Simulation summary

When ZrGeO₄ (P4/mmm) is calculated with GGA-PBE, the unit cell volume is 62.62 Å³ and the number of atoms in the cell is 6. We ran PET-MAD-S 1.6 (machine-learned potential) on ZnCd₄S₂Te₃ (R3m) and found that its conventional cell volume (hexagonal axes) is 890.1 Å³ and its number of formula units Z is 3. We ran r²SCAN+rVV10 on Zr₃Na₂As₃S₂ (I4/mmm) and found that its conventional cell volume is 417.8 Å³, its number of atoms in the cell is 20 and its volume per atom is 20.89 Å³. When InAl₃P₃Bi (P3m1) is calculated with HSE, the conventional cell volume is 194.4 Å³, the number of formula units Z is 1 and the volume per atom is 24.30 Å³. When LuMnNO (P4/mmm) is calculated with GGA-PBEsol (remark: not the ground state), the conventional cell volume is 46.70 Å³, the number of formula units Z is 1 and the volume per atom is 11.68 Å³. We ran r²SCAN on Sr₄GeSi₃O₁₆H₈ (P1) and found that its cell volume is 353.3 Å³ and its number of formula units Z is 1. When Li₃BN₂ (I4₁/amd) is calculated with r²SCAN, the cell volume V (48 atoms) is 443.0 Å³ and the volume per atom is 9.230 Å³. When half-Heusler NiYSb is calculated with r²SCAN, the unit cell volume is 253.7 Å³ and the number of atoms in the cell is 12. We ran r²SCAN on InSn (I41/amd) and found that its volume of the conventional unit cell is 214.1 Å³ and its number of formula units Z is 4. When normal spinel Al₂MgO₄ is calculated with rigid-ion Morse (force field), the cell volume V (Z = 8) is 525.9 Å³. When Ga2GeSb (Cm) is calculated with r²SCAN+rVV10, the unit-cell volume (24 atoms) is 601.4 Å³. When BiSbS₃ (R3m) is calculated with PBE+D3(BJ), the conventional cell volume (hexagonal axes, Z = 3) is 367.8 Å³. We ran MACE-MPA-0+D3(BJ) (machine-learned potential) on Al₂LuLaO₆ (P4/mmm) and found that its unit cell volume (10 atoms) is 102.5 Å³ and its volume per atom is 10.25 Å³. We ran rigid-ion Morse (force field) on SnSiO₄ (F4̄3m) and found that its unit cell volume is 540.8 Å³ and its number of formula units Z is 4. We ran MS-PBEl on RuMo (P3̄m1) and found that its unit-cell volume (8 atoms) is 117.1 Å³. We ran r²SCAN on TlNbO3 (P1) and found that its unit cell volume (40 atoms) is 610.8 Å³. We ran GGA-PBEsol on double perovskite TiNd₂MgO₆ and found that its volume of the unit cell is 233.0 Å³, its number of formula units Z is 2 and its volume per atom is 11.65 Å³. We ran MACE-MPA-0+D3(BJ) (machine-learned potential) on InScO₃ (R3c) and found that its unit cell volume (hexagonal axes, Z = 6) is 371.8 Å³ and its volume per atom is 12.39 Å³. We ran r²SCAN on MgSrBaTeO₆ (P4/nmm) and found that its unit cell volume (Z = 2) is 259.0 Å³. When BiPd (P6₃/mmc) is calculated with PET-OMAD-S (machine-learned potential), the conventional cell volume is 88.24 Å³ and the number of atoms in the cell is 4. When Cs₃As₂Cl₉ (R3m) is calculated with r²SCAN+rVV10, the volume of the unit cell (hexagonal axes) is 1233 Å³ and the number of atoms in the cell is 42. We ran r²SCAN on Zn₂GeSe₄ (I4̄2m) and found that its unit cell volume (Z = 2) is 343.3 Å³ and its volume per atom is 24.52 Å³. We ran r²SCAN+rVV10 on NaNbN2 (Pna21) and found that its cell volume is 244.6 Å³, its number of atoms in the cell is 16 and its volume per atom is 15.29 Å³. We ran r²SCAN on Al₈Cu₄Hf (I4/mmm) and found that its unit-cell volume (26 atoms) is 374.1 Å³. We ran r²SCAN+rVV10 on Al₁₂Cs₃O₅N₉ (P4̄2m) and found that its unit cell volume is 513.0 Å³, its number of formula units Z is 1 and its volume per atom is 17.69 Å³. When Ti₂PbCaO₆ (P4/mmm) is calculated with r²SCAN, the cell volume (Z = 1) is 118.1 Å³. When TiRb₂F₄Cl₂ (C2/m) is calculated with GGA-PBEsol, the cell volume V (Z = 2) is 379.6 Å³ and the volume per atom is 21.09 Å³. We ran SevenNet-0 (machine-learned potential) on CuSbF6 (P3m1) and found that its cell volume V is 423.9 Å³ and its number of formula units Z is 3. We ran r²SCAN+rVV10 on In₈GeTe₁₄ (P222₁) and found that its unit-cell volume is 1639 Å³, its number of formula units Z is 2 and its volume per atom is 35.64 Å³. We ran GFN1-xTB (tight binding) on TaW₃S₂Se₆ (P3m1) and found that its unit-cell volume (Z = 1) is 218.4 Å³ and its volume per atom is 18.20 Å³. When HgCd₂S₂Te (P3m1) is calculated with GGA-PBEsol, the unit cell volume (Z = 1) is 166.9 Å³. We ran r²SCAN on PtCoFeMn (F4̄3m) and found that its unit-cell volume is 214.7 Å³ and its number of formula units Z is 4.